First-principles data

With DFT-r2SCAN, we obtain for BaIrRhO₆ (P312, No. 149) (+1% axial strain in the [0001] direction) a lowest optical phonon frequency at Γ (imaginary shown as negative) of 81.85 cm^-1. Calculations on Hg₂SiSe₄ (I4̄2m, No. 121) with DFT-PBEsol yield a lowest optical phonon frequency at Γ (imaginary shown as negative) of 33.86 cm^-1. Calculations on CaLaIn₄ (Imm2, No. 44) with PET-MAD-S 1.6 (machine-learned potential) yield a lowest optical phonon frequency at Γ (imaginary shown as negative) of 57.52 cm^-1. Calculations on InGa₂P₃ (Pmm2, No. 25) with DFT-r2SCAN yield a lowest optical phonon frequency at Γ (imaginary shown as negative) of 60.77 cm^-1, a mean phonon thermal conductivity κ_ph at a temperature of 300 K of 42.61 W/(m·K) and an isotopically pure lattice thermal conductivity κ_pure at 300 K, averaged over x, y and z of 44.10 W/(m·K). Calculations on double perovskite Ba₂CdWO₆ with BEEF-vdW yield a lowest optical phonon frequency at Γ (imaginary shown as negative) of -93.65 cm^-1. Calculations on eta-AuSn₄ (Ccce, No. 68) (+0.8% axial strain in the [100] direction) with DFT-PBEsol yield a lowest optical phonon frequency at Γ (imaginary shown as negative) of 30.47 cm^-1. With optB88-vdW, we obtain for Hf₃S₂Se₂Te₂ (P3m1, No. 156) a lowest optical phonon frequency at Γ (imaginary shown as negative) of -36.71 cm^-1. With DFT-HSE06, we obtain for BaAu2Ga2 (I4/mmm) (+2.25% uniaxial strain along [001], other dimensions held) a lowest optical phonon frequency at Γ (imaginary shown as negative) of 53.80 cm^-1. Calculations on scheelite-type silver pertechnetate (I4₁/a, No. 88) with DFT-PBEsol yield a lowest optical phonon frequency at Γ (imaginary shown as negative) of 69.76 cm^-1. With MACE-MPA-0 (machine-learned potential), we obtain for NaLi₂MoF₆ (R3̄, No. 148) (+1.5% axial strain in the [0001] direction) a lowest optical phonon frequency at Γ (imaginary shown as negative) of 107.9 cm^-1. Calculations on MgPtPd₂ (P4/mmm, No. 123) (+2% isotropic strain within the (001) plane) with HSE12s yield a lowest optical phonon frequency at Γ (imaginary shown as negative) of 109.8 cm^-1. With DFT-r2SCAN, we obtain for GaAlPSb (P-4m2) (at 4.5 GPa) a lowest optical phonon frequency at Γ (imaginary shown as negative) of 53.59 cm^-1, a mean phonon thermal conductivity κ_ph at a temperature of 300 K of 27.30 W/(m·K), a phonon thermal conductivity κ_ph in the plane normal to c at 300 K of 31.29 W/(m·K), a lattice thermal conductivity in the c direction at 300 K of 19.31 W/(m·K) and an isotopically pure lattice thermal conductivity κ_pure at 300 K, averaged over x, y and z of 28.08 W/(m·K).